{"compound": "Pt12In3Al", "space_group": "P4/mmm", "method": "r2SCAN meta-GGA", "resistivity times mean free path along worst axis [×10⁻¹⁶ Ω m²]": 14.9}
{"compound": "YTi", "space_group": "Pbcm", "method": "r2SCAN meta-GGA", "resistivity times mean free path along worst axis [×10⁻¹⁶ Ω m²]": 344}
{"compound": "TiPd2Au3", "space_group": "P21/m", "method": "r2SCAN meta-GGA", "resistivity times mean free path along worst axis [×10⁻¹⁶ Ω m²]": 31.3}
{"compound": "LaAuH", "space_group": "P4/nmm", "method": "r2SCAN meta-GGA", "resistivity times mean free path along worst axis [×10⁻¹⁶ Ω m²]": 18.7}
{"compound": "LaPd2PtP", "space_group": "P4/nmm", "method": "r2SCAN meta-GGA", "resistivity times mean free path along worst axis [×10⁻¹⁶ Ω m²]": 22.2}
{"compound": "SrGa2H2", "space_group": "P-3m1", "method": "r2SCAN meta-GGA", "resistivity times mean free path along worst axis [×10⁻¹⁶ Ω m²]": 204}
{"compound": "TaWS4", "space_group": "Amm2", "method": "r2SCAN+rVV10", "resistivity times mean free path along worst axis [×10⁻¹⁶ Ω m²]": 657}
{"compound": "ScNiSn2", "space_group": "Cmcm", "method": "r2SCAN meta-GGA", "resistivity times mean free path along worst axis [×10⁻¹⁶ Ω m²]": 30.6}
{"compound": "SmCo4B", "space_group": "P6/mmm", "method": "r2SCAN meta-GGA", "resistivity times mean free path along worst axis [×10⁻¹⁶ Ω m²]": 19.5, "spin polarisation of current [%]": 36}
{"compound": "BaMg2Pt3", "space_group": "P6/mmm", "method": "r2SCAN meta-GGA", "resistivity times mean free path along worst axis [×10⁻¹⁶ Ω m²]": 20.4}
{"compound": "FePt4", "space_group": "C2", "method": "r2SCAN meta-GGA", "resistivity times mean free path along worst axis [×10⁻¹⁶ Ω m²]": 16.9, "spin polarisation of current [%]": 54}
{"compound": "Hf4NiIr3", "space_group": "I4/mmm", "method": "r2SCAN meta-GGA", "resistivity times mean free path along worst axis [×10⁻¹⁶ Ω m²]": 12.8, "spin polarisation of current [%]": -14}
{"compound": "Sr8PtBi5", "space_group": "I-4", "method": "r2SCAN+rVV10", "resistivity times mean free path along worst axis [×10⁻¹⁶ Ω m²]": 75.9}
{"compound": "PdAuSn4", "space_group": "P21/c", "method": "r2SCAN meta-GGA", "resistivity times mean free path along worst axis [×10⁻¹⁶ Ω m²]": 19.9}
{"compound": "Y6Ag5Zn", "space_group": "Cmmm", "method": "r2SCAN meta-GGA", "resistivity times mean free path along worst axis [×10⁻¹⁶ Ω m²]": 17.9}
{"compound": "CaPd12Bi3", "space_group": "P4/mmm", "method": "r2SCAN meta-GGA", "resistivity times mean free path along worst axis [×10⁻¹⁶ Ω m²]": 67.2}
{"compound": "Sc2Mg2CuAgAu2", "space_group": "P-4m2", "method": "r2SCAN meta-GGA", "resistivity times mean free path along worst axis [×10⁻¹⁶ Ω m²]": 10.8}
{"compound": "Hf3Zr2Mn", "space_group": "Cmmm", "method": "r2SCAN meta-GGA", "resistivity times mean free path along worst axis [×10⁻¹⁶ Ω m²]": 29.7}
{"compound": "ZrRhPdGa", "space_group": "I-4m2", "method": "r2SCAN meta-GGA", "resistivity times mean free path along worst axis [×10⁻¹⁶ Ω m²]": 87.9}
{"compound": "Ni3Ir", "space_group": "Pmmn", "method": "r2SCAN meta-GGA", "resistivity times mean free path along worst axis [×10⁻¹⁶ Ω m²]": 12.8, "spin polarisation of current [%]": 55}
{"compound": "Ba3Cu2Au4", "space_group": "C2/m", "method": "r2SCAN meta-GGA", "resistivity times mean free path along worst axis [×10⁻¹⁶ Ω m²]": 36.8}
{"compound": "CaHg2", "space_group": "P6/mmm", "method": "r2SCAN meta-GGA", "resistivity times mean free path along worst axis [×10⁻¹⁶ Ω m²]": 17.2}
{"compound": "Ba2Pt4SnBi3", "space_group": "P-4m2", "method": "r2SCAN+rVV10", "resistivity times mean free path along worst axis [×10⁻¹⁶ Ω m²]": 38.8}
{"compound": "Ta6RuRh", "space_group": "I4/mmm", "method": "r2SCAN meta-GGA", "resistivity times mean free path along worst axis [×10⁻¹⁶ Ω m²]": 19.3}